{"compound": "Na₃Li₂AlF₉", "space_group": "P3̄m1", "method": "r2SCAN", "magnetisation μ0M [T]": 0.073, "P(EF) [%]": -100}
{"compound": "CdAg₂ZrS₄", "space_group": "I4̄", "method": "PBEsol", "heat of formation [eV/atom]": -0.7}
{"compound": "Cs₃PaS₈", "space_group": "I4̄2m", "method": "r²SCAN+rVV10", "average electron effective mass [m_e]": 13.00}
{"compound": "MnPdSb₆", "space_group": "C2/m", "method": "r2SCAN", "bulk modulus [GPa]": 52}
{"compound": "LiBrO4·3H2O", "space_group": "P63mc", "method": "HSE06", "ε∞": 2.39, "RI": 1.55, "birefringence Δn": 0.053, "reflectance in the transparent region below the gap": 0.046, "αe [Å³ per formula unit]": 10.4}
{"compound": "Ba₂TiO₄", "space_group": "P2₁/c", "system": "n-type carriers", "method": "r²SCAN+SOC", "600 K Seebeck coefficient when doped to 1e+18 carriers per cubic centimeter [μV/K]": -675, "600 K Seebeck coefficient when doped to 1e+19 carriers per cubic centimeter [μV/K]": -478, "600 K Seebeck coefficient when doped to 1e+20 carriers per cubic centimeter [μV/K]": -289, "600 K Seebeck coefficient when doped to 1e+21 carriers per cubic centimeter [μV/K]": -136}
{"compound": "CrNi2Si3", "space_group": "Pmc21", "method": "r2SCAN", "ħω_p (intraband, unscreened) [eV]": 3.32, "unscreened plasma energy (minimum over polarisation directions) [eV]": 1.86, "energy of the lowest plasmon mode [eV]": 20.98, "opaque-surface solar absorptance α_sol [%]": 52, "visible light transmittance of a 10 nm film [%]": 26, "hyperbolic bandwidth [eV]": 0.17}
{"compound": "Ag2InAl2", "space_group": "P4/mbm", "method": "r2SCAN", "interband imaginary permittivity ε″ at 3 eV": 8.7, "interband imaginary permittivity ε″ at 5 eV": 2.5}